First-principles data

* MoSeTe (P-3m1): rev-vdW-DF2 unit-cell volume (Z = 2) 137.2 Å³
* RbGaF$_4$ (I$\bar{4}$m2, no. 119): GGA-PBE unit cell volume (12 atoms) 230.2 Å³
* Ca$_2$AgIn (P4/mmm, no. 123): r²SCAN+SOC unit cell volume 107.0 Å³, number of atoms in the cell 4
* Ag$_{22}$Cd$_{14}$Zn$_8$S$_9$ (P$\bar{4}$m2, no. 115): r²SCAN unit cell volume 1021 Å³, number of formula units Z 1, volume per atom 19.27 Å³
* LiSnN (P6$_3$mc, no. 186): MACE-MPA-0 (machine-learned potential) cell volume V (6 atoms) 89.97 Å³
* Sr4Sn2Bi5 (P2/m): r²SCAN+rVV10 cell volume V 377.4 Å³, number of formula units Z 1, volume per atom 34.31 Å³
* Ga$_6$AlAs$_6$Sb (R3m, no. 160): r²SCAN unit-cell volume (hexagonal axes) 992.9 Å³, number of formula units Z 3
* zinc-blende AlP (F-43m): DFT-LDA unit cell volume 160.3 Å³, number of formula units Z 4, volume per atom 20.04 Å³